* Na4Ba2SrCaBi4 in #12: DFT (PBEsol) (remark: without LO-TO splitting) ω_max(Γ) 214 cm-1
* Ge3Si in #160: PET-OMAD-S (machine-learned potential) (remark: without LO-TO splitting) ω_max(Γ) 387 cm-1
* Y2ZnIn in Fm-3m, +1.5% biaxial strain in the (110) plane: CHGNet 0.3.0 (machine-learned potential) (remark: without LO-TO splitting) ω_max(Γ) 97 cm-1
* AgSb3S6 in #12: DFT (PBEsol) (remark: without LO-TO splitting) ω_max(Γ) 304 cm-1
* GeTi2C2Sn in #119: PET-OMat-S (machine-learned potential) (remark: without LO-TO splitting) ω_max(Γ) 640 cm-1
* ilmenite-type zinc metatitanate: r2SCAN meta-GGA (remark: without LO-TO splitting) ω_max(Γ) 705 cm-1
* BaAg2GaSn in #44: PET-OMat-S (machine-learned potential) (remark: without LO-TO splitting) ω_max(Γ) 160 cm-1
* gamma''-NbNi3 in I4/mmm, +2% uniaxial strain along [001]: r2SCAN meta-GGA (remark: without LO-TO splitting) ω_max(Γ) 245 cm-1
* NiGaO3 in #194, +1% biaxial strain parallel to (11-20): DFT (PBEsol) (remark: without LO-TO splitting) ω_max(Γ) 727 cm-1
* YIr in #194: MACE-MPA-0 (machine-learned potential) (remark: without LO-TO splitting) ω_max(Γ) 157 cm-1
* cadmium chloride in #166: DFT (PBE) (remark: without LO-TO splitting) ω_max(Γ) 205 cm-1
* Li2AlGaI8 in C2, +1.5% uniaxial strain along [001]: DFT (PBEsol) (remark: without LO-TO splitting) ω_max(Γ) 338 cm-1